DFT results

crystal  space group  system  functional  remark  result  lab value
RbGaSe₂  C2/c  temperature: 300  Boltzmann equation in PET-MAD, on a structure that the potential relaxed and DFT didn't  -  direction-averaged lattice thermal conductivity at 300 K from the phonon BTE with a machine-learning interatomic potential 0.83 W/(m K); lattice thermal conductivity along the most conductive direction at 300 K from the Boltzmann transport equation with a machine-learned potential 1.73 W/(m K); lowest principal lattice thermal conductivity (LTC) at 300 K from a phonon BTE calculation with a machine learning potential (MLP) 0.38 W/(m K); lattice thermal conductivity anisotropy ratio κ_max/κ_min at 300 K (BTE, machine-learned potential) 4.49; directionally averaged lattice thermal conductivity κL of the isotopically pure crystal at 300 K from the phonon BTE with an ML potential 0.85 W/(m K); avg. phonon linewidth/frequency (300 K, BTE, ML potential) 5.2 %  -
Na2NiP2  Cmcm  -  r2SCAN with independent particles and r2SCAN's gap, where absorption reaches 1 per μm  by direct transitions alone, 0.23 eV above the indirect gap  optical absorption edge taken at α = 1 μm⁻¹ 0.45 eV  -
NaTi₃N₄  C2/m  -  PBEsol, quasi-harmonic to first order  -  αL (directional mean, 300 K, PBEsol) 12.2 ppm/K; mean linear CTE (300–1000 K, PBEsol) 14.2 ppm/K; mode-averaged Grüneisen parameter at 300 K calculated with the PBEsol functional 2.34  -
CuScS2  P3m1  -  r2SCAN  -  ε_elec from r2SCAN 9.32  -
wurtzite-kesterite copper zinc germanium sulfide  -  -  r2SCAN+rVV10  without LO-TO splitting  highest phonon wavenumber at q = 0 (without LO–TO splitting) 384 cm-1  -
Li₃Sc(BO₃)₂  P1  -  HSE06  -  theoretical band gap 6.71 eV  -
La₃Te₄Br  Pnma  -  r2SCAN  -  net magnetic moment μ 0.00 μB per atom  -
CePt₂Si  Cmcm  -  r2SCAN  -  volumetric mass density 11.89 g/cm^3; energy above the lowest-energy combination of other phases -25 meV per atom; E_coh 6.20 eV/atom; electronic DOS g(EF) 0.73 per eV per atom  -
GaAl₂N₃  I4̄m2  -  PET-MAD-S 1.6 (machine-learned potential)  -  average volume per atom 10.8 Å³ per atom  -
AlB2-type titanium diboride  P6/mmm  -1.5% biaxial strain in the (0001) plane  PBEsol  -  phonon-limited basal-plane resistivity at 300 K 5.016 μΩ·cm; ρc (phonon-limited, 300 K) 6.500 μΩ·cm; EPC constant λ 0.099; electron mean free path at 300 K 44.95 nm  unstrained TiB2 (P6/mmm): resistivity = 9 μΩ cm (298 K), resistivity = 6.5 μΩ cm (single crystal, along c, 293 K)
Cs₂HgF₄  I4/mmm  -  r2SCAN  -  volumetric mass density 5.75 g/cm^3; energy above the lowest-energy combination of other phases -20 meV per atom; E_coh 3.17 eV/atom  -
TiTaO4  I-4m2  -  PBE  -  net magnetic moment μ 0.13 μB per atom  -